Formula & Symmetry & System & Theory & Result \\
\hline
CdI2-type cobalt(II) bromide & - & temp. 300 K & r2SCAN+U+rVV10 & median v$_g$ of heat-carrying phonons along the κ$_{max}$ direction 1.8 km s⁻¹; median lifetime of heat-carrying phonons along the direction of highest thermal conductivity 5.3 ps \\
Nb2NiSe2S4 & C2/m & at 600 K & r2SCAN+rVV10 & median heat-carrier speed in the least thermally conductive direction 1.4 km s⁻¹; τ$_{median}$ of heat carriers along the axis of smallest κ 31 ps \\
MgGa$_2$S$_4$ (magnesium thiogallate) & R$\bar{3}$m & temp. 300 K & r2SCAN+rVV10 & median v$_g$ of heat-carrying phonons along the κ$_{max}$ direction 2.3 km s⁻¹; median lifetime of heat-carrying phonons along the direction of highest thermal conductivity 19 ps \\
WTeSe & P$\bar{3}$m1 & temp. 300 K & r2SCAN+rVV10 & median heat-carrier speed in the least thermally conductive direction 1.3 km s⁻¹; τ$_{median}$ of heat carriers along the axis of smallest κ 200 ps \\
CaV$_2$O$_6$ (calcium metavanadate) & C2/c & temp. 300 K & r2SCAN & median v$_g$ of heat-carrying phonons along the κ$_{max}$ direction 2.4 km s⁻¹ \\
CaNbSbO6 & P-31c & at 300 K & r2SCAN & median heat-carrier speed in the least thermally conductive direction 1.9 km s⁻¹; τ$_{median}$ of heat carriers along the axis of smallest κ 14 ps \\
Al$_3$AgAs$_2$Te$_2$ & P$\bar{4}$m2 & temp. 300 K & r2SCAN+rVV10 & median v$_g$ of heat-carrying phonons along the κ$_{max}$ direction 1.5 km s⁻¹; median lifetime of heat-carrying phonons along the direction of highest thermal conductivity 8.6 ps \\
intermetallic MoPt & Pmma & temp. 300 K & r2SCAN & median v$_g$ of heat-carrying phonons along the κ$_{max}$ direction 1.8 km s⁻¹; median lifetime of heat-carrying phonons along the direction of highest thermal conductivity 13 ps \\
CsZn4P3 & P4/mmm & at 300 K & r2SCAN & median heat-carrier speed in the least thermally conductive direction 1.5 km s⁻¹; τ$_{median}$ of heat carriers along the axis of smallest κ 15 ps \\
MgB$_2$O$_4$ (magnesium metaborate) & C2/c & temp. 300 K & r2SCAN & median heat-carrier speed in the least thermally conductive direction 3.5 km s⁻¹; τ$_{median}$ of heat carriers along the axis of smallest κ 6.1 ps \\
GaSiTe & R$\bar{3}$m & temp. 300 K & r2SCAN+rVV10 & median v$_g$ of heat-carrying phonons along the κ$_{max}$ direction 1.8 km s⁻¹; median lifetime of heat-carrying phonons along the direction of highest thermal conductivity 80 ps \\
LuSeO$_3$Cl & Pnma & temp. 300 K & r2SCAN & median heat-carrier speed in the least thermally conductive direction 1.4 km s⁻¹; τ$_{median}$ of heat carriers along the axis of smallest κ 11 ps \\